DFT results

With r2SCAN, we obtain for GaZr4S8 (space group F-43m) a real permittivity ε′ at 633 nm of 3.9 and an imaginary part of the dielectric constant at a wavelength of 633 nm of 0.91.

With HSE06, we obtain for RhLiCs2Cl6 (space group P-3m1) a calculated E_gap of 3.43 eV.

Calculations on GaZnPtRh (space group F-43m) with r2SCAN yield a Fermi-level DOS including spin-orbit effects of 0.60 per eV per atom.

Calculations on FeAs2(101) [Pnnm] covered by Ga2O3(100) [C2/m] with r2SCAN+rVV10 with HSE06 band edges yield a valence band discontinuity ΔEv (positive if higher in Ga2O3) of -3.15 eV and a conduction band discontinuity ΔEc (positive if higher in Ga2O3) of -0.31 eV.

With HSE03, we obtain for Ba2As (space group I4/mmm) (+3% equibiaxial strain in (100), other strain components zero) a calculated E_gap of 0.00 eV.

Calculations on ZnYbN (space group P4/nmm) with r2SCAN yield a volume per atom of 14.3 Å³/atom.

Calculations on SrNiF5 (space group P212121) with r2SCAN+U yield a NV (300 K) of 8.8e+19 cm⁻³, a valence-band separation Ev1 − Ev2 within the VBM spin channel of 0.00 eV and an energy separation between the spin-up and spin-down valence-band maxima of 0.98 eV.

With r2SCAN, we obtain for Zn2Au3Li3 (space group Immm) a bare conduction-electron plasma energy Ep of 6.78 eV, a lowest of the three principal unscreened plasma energies of 6.23 eV, a ħω of the lowest plasmon of 8.00 eV, a plasmonic quality factor −ε1/ε2 at 633 nm of 1.3, an αs (opaque sample) of 21 % and a VLT (10 nm film) of 29 %.

With PBEsol, we obtain for W4NbCN4 (space group P3m1) a stiffness matrix element C33 of 762.0 GPa, a stiffness matrix element C44 of 148.3 GPa and a ν (Hill average) of 0.284.

With r2SCAN, we obtain for Al2ZrSi (space group I-4m2) a principal EFG component Vzz at the Zr site of -3.20 ×10²¹ V/m², a quadrupole asymmetry parameter for zirconium of 0.00, a Zr quadrupolar coupling constant CQ (absolute value) of 13.6 MHz, a highest nuclear quadrupole resonance frequency of zirconium of 4.09 MHz, a principal EFG component Vzz at the Si site of -0.68 ×10²¹ V/m² and a quadrupole asymmetry parameter for silicon of 0.00.

Calculations on Y2Cr2In (space group Cmmm) with r2SCAN yield a density of states within about 0.4 eV of the Fermi energy of 0.943 states/eV per atom.

Calculations on AgAcSe2 (space group P21/c) (gap: own, wavelength: 1310, height: 262) with r2SCAN, with independent particles yield a largest principal refractive index at 1310 nm of 2.93.